r²SCAN gives trigonal AuTc$_{5}$Zr$_{6}$ (P$\bar{3}$m1, no. 164) a cell volume (12 atoms) of 215.3 Å³.

HSE06 gives triclinic Mg$_{2}$Si$_{2}$PAs$_{3}$ (P1, no. 1) a cell volume of 181.1 Å³ and a number of formula units Z of 1.

SevenNet-l3i5 (machine-learned potential) gives rhombohedral Al$_{2}$GaLuO$_{6}$ (R3, no. 146) a cell volume (hexagonal axes) of 305.5 Å³ and a number of formula units Z of 3.

PBEsol gives hexagonal Co$_{2}$Fe (P$\bar{6}$m2, no. 187) a cell volume (Z = 2) of 62.08 Å³ and a volume per atom of 10.35 Å³.

r2SCAN+U gives tetragonal NiTl$_{2}$F$_{4}$ (I4/mmm, no. 139) a cell volume (Z = 2) of 230.4 Å³.

AM05 predicts that trigonal Rh$_{2}$MgSrGe$_{2}$ (P$\bar{3}$m1, no. 164) has a cell volume (Z = 1) of 114.0 Å³ and a volume per atom of 19.00 Å³.

PW91 predicts that B2 YZn (Pm-3m) has a cell volume (2 atoms) of 45.51 Å³.

r²SCAN predicts that tetragonal ZnMgSr (P4/nmm, no. 129) has a cell volume of 168.4 Å³, a number of formula units Z of 2 and a volume per atom of 28.07 Å³.

r²SCAN predicts that orthorhombic Sc$_{7}$AuS$_{5}$ (Cmcm, no. 63) has a cell volume (Z = 4) of 974.5 Å³.

OFR2 gives ScInPbCl6 (P312) a cell volume (9 atoms) of 271.0 Å³.

r2SCAN+rVV10 gives monoclinic UCe$_{2}$K$_{2}$S$_{6}$ (C2/m, no. 12) a cell volume (Z = 2) of 656.5 Å³ and a volume per atom of 29.84 Å³.

PBE predicts that hexagonal Os$_{3}$Hf$_{5}$ (P6$_{3}$/mcm, no. 193) has a cell volume (16 atoms) of 304.0 Å³.

HSE06 predicts that CdAl7 (Fm-3m) has a cell volume of 550.0 Å³ and a number of formula units Z of 4.

r2SCAN+rVV10 gives orthorhombic ReCs$_{3}$O$_{5}$ (Cmcm, no. 63) a cell volume (Z = 4) of 754.2 Å³.

r²SCAN gives orthorhombic Sn$_{4}$N (Cmce, no. 64) a cell volume of 455.4 Å³, a number of formula units Z of 4 and a volume per atom of 22.77 Å³.

LAK gives tetragonal Sc$_{4}$InN$_{5}$ (I4/m, no. 87) a cell volume of 239.1 Å³, a number of formula units Z of 2 and a volume per atom of 11.96 Å³.

r²SCAN gives Mg3Ni2Al (Fd-3m) a cell volume (Z = 16) of 1493 Å³ and a volume per atom of 15.55 Å³.

r2SCAN+U predicts that orthorhombic AmFeO$_{3}$ (Pnma, no. 62) has a cell volume of 236.4 Å³ and a number of atoms in the cell of 20.

MACE-MPA-0 (machine-learned potential) gives VAuGa (P-62m) (remark: not the ground state; doubtful: it relaxed to a cell whose proportions differ from the given one's by over 8%) a cell volume of 141.4 Å³ and a number of atoms in the cell of 9.

r²SCAN gives Ga4SnSb2Te (I-4) a cell volume (Z = 2) of 470.4 Å³.

LDA gives rhombohedral Co$_{2}$PCl (R3m, no. 160) (remark: doubtful: it relaxed to a cell whose proportions differ from the given one's by over 8%) a cell volume (hexagonal axes, 12 atoms) of 179.8 Å³ and a volume per atom of 14.98 Å³.

PBEsol gives WRhPt (I4mm) a cell volume (Z = 2) of 88.25 Å³.

r²SCAN gives triclinic Hf$_{7}$ScN$_{10}$ (P1, no. 1) a cell volume (Z = 1) of 228.8 Å³ and a volume per atom of 12.71 Å³.

PBE gives cubic ordered CdTe$_{0.25}$Se$_{0.75}$ (P$\bar{4}$3m, no. 215) a cell volume of 248.6 Å³, a number of atoms in the cell of 8 and a volume per atom of 31.07 Å³.